DFT results

GeSi2 [P3m1, no. 156], ε_[0001] = +1.2%, uniaxial | PBEsol on HSE06 bands+SOC | hole mobility along the stress direction at room temperature 748.0 cm² V⁻¹ s⁻¹